r2SCAN+U and HSE06 predicts that NH₄NaMnP₂O₇·3H₂O in Cc (remark: signs depend on the cell's orientation) has an e31 of -0.23 C m⁻², an e32 of -0.31 C m⁻², an e33 of -0.39 C m⁻² and an e35 of -0.02 C m⁻². r2SCAN+rVV10 and r2SCAN predicts that AlInCu₂Te₄ in I-42m (remark: signs depend on the cell's orientation) has an e14 of -0.04 C m⁻² and an e36 of 0.01 C m⁻². r2SCAN+rVV10 and r2SCAN gives WAg₂Se₄ in I-42m (remark: signs depend on the cell's orientation) an e14 of -0.06 C m⁻² and an e36 of 0.00 C m⁻². r2SCAN meta-GGA gives Ge₅Si₁₁ in P1 (remark: signs depend on the cell's orientation) an e31 of 0.00 C m⁻², an e32 of 0.00 C m⁻², an e33 of 0.00 C m⁻², an e34 of 0.00 C m⁻², an e35 of 0.00 C m⁻² and an e36 of 0.00 C m⁻². r2SCAN meta-GGA gives chalcopyrite BeGeN₂ (remark: signs depend on the cell's orientation) an e14 of -0.11 C m⁻² and an e36 of 0.01 C m⁻². r2SCAN meta-GGA gives Al₂CuAgS₄ in I-42m (remark: signs depend on the cell's orientation) an e14 of -0.10 C m⁻² and an e36 of -0.16 C m⁻². r2SCAN+U and HSE06 gives CrFeLaCaO₆ in Pc (remark: signs depend on the cell's orientation) an e11 of 0.26 C m⁻², an e12 of -0.61 C m⁻², an e13 of 0.14 C m⁻², an e15 of -0.07 C m⁻², an e24 of -0.20 C m⁻² and an e26 of -0.25 C m⁻². r2SCAN+rVV10 and r2SCAN predicts that SnGe₄Te₄Se in R3m (remark: signs depend on the cell's orientation) has an e15 of 2.82 C m⁻², an e22 of 0.54 C m⁻², an e31 of -0.03 C m⁻² and an e33 of 2.09 C m⁻². r2SCAN and HSE06 gives Gd3Y13O24 in P1 (remark: signs depend on the cell's orientation) an e11 of 0.01 C m⁻², an e12 of 0.01 C m⁻², an e13 of 0.00 C m⁻², an e14 of 0.00 C m⁻², an e15 of -0.01 C m⁻² and an e16 of 0.00 C m⁻². r2SCAN meta-GGA gives GaO in P41212 (remark: signs depend on the cell's orientation) an e14 of -0.11 C m⁻². r2SCAN+rVV10 and r2SCAN gives S₄I₂O₁₅ in P1 (remark: signs depend on the cell's orientation) an e11 of -0.07 C m⁻², an e12 of -0.14 C m⁻², an e13 of -0.03 C m⁻², an e14 of -0.07 C m⁻², an e15 of 0.03 C m⁻² and an e16 of 0.10 C m⁻². PBEsol+U gives SrV₃B₄O₁₂ in P1 (remark: signs depend on the cell's orientation) an e11 of -0.42 C m⁻², an e12 of -0.62 C m⁻², an e13 of -0.45 C m⁻², an e14 of -0.02 C m⁻², an e15 of 0.06 C m⁻² and an e16 of -0.31 C m⁻².